First-principles data

amorphous Si85Sr15 oxynitride with 62% N; r2SCAN with HSE06's shift (remark: a learned potential made the glass); calculated Tauc gap: 4.855 eV; refractive index at 633 nm: 1.862
amorphous silicon yttrium aluminum germanium oxide (Si<sub>0.47</sub>Y<sub>0.21</sub>Al<sub>0.2</sub>Ge<sub>0.12</sub>O<sub>1.795</sub>); r2SCAN with HSE06's shift (remark: a learned potential made the glass); calculated Tauc gap: 5.800 eV; refractive index at 633 nm: 1.660
a-Si<sub>24.9</sub>Al<sub>8.8</sub>Ba<sub>4.6</sub>O<sub>50</sub>N<sub>11.7</sub>; r2SCAN with HSE06's shift (remark: a learned potential made the glass); calculated Tauc gap: 5.348 eV; refractive index at 633 nm: 1.652
amorphous silicon aluminum magnesium oxide (Si<sub>0.56</sub>Al<sub>0.36</sub>Mg<sub>0.08</sub>O<sub>1.74</sub>); r2SCAN with HSE06's shift (remark: a learned potential made the glass); calculated Tauc gap: 6.416 eV; refractive index at 633 nm: 1.544
amorphous Ge27Te39Se34; r2SCAN with HSE06's shift (remark: a learned potential made the glass; this method failed a lab check: Tauc gap, between like materials); calculated Tauc gap: 0.998 eV
a-Al<sub>40.3</sub>Hf<sub>4</sub>O<sub>30.1</sub>N<sub>25.6</sub>; r2SCAN with HSE06's shift (remark: a learned potential made the glass); calculated Tauc gap: 4.33 eV; refractive index at 633 nm: 1.934
amorphous silicon boron oxide (Si<sub>0.57</sub>B<sub>0.43</sub>O<sub>1.785</sub>); r2SCAN with HSE06's shift (remark: a learned potential made the glass); calculated Tauc gap: 8.272 eV; refractive index at 633 nm: 1.463
a-As-Se-Si (33 at.% Se and 21 at.% Si, balance As); r2SCAN with HSE06's shift (remark: a learned potential made the glass; this method failed a lab check: Tauc gap, between like materials); calculated Tauc gap: 1.607 eV
amorphous indium tungsten aluminum silicon oxide (In<sub>0.56</sub>W<sub>0.17</sub>Al<sub>0.15</sub>Si<sub>0.12</sub>O<sub>1.815</sub>); r2SCAN with HSE06's shift (remark: a learned potential made the glass); calculated Tauc gap: 3.759 eV; refractive index at 633 nm: 1.909
a-Sb-Se (46 at.% Se, balance Sb); r2SCAN with HSE06's shift (remark: a learned potential made the glass; this method failed a lab check: Tauc gap, between like materials); calculated Tauc gap: 0.622 eV
amorphous Ta57Mg33Al10 oxide; r2SCAN with HSE06's shift (remark: a learned potential made the glass); calculated Tauc gap: 4.900 eV; refractive index at 633 nm: 1.959
a-Se-Si (18 at.% Si, balance Se); r2SCAN with HSE06's shift (remark: a learned potential made the glass; this method failed a lab check: Tauc gap, between like materials); calculated Tauc gap: 1.685 eV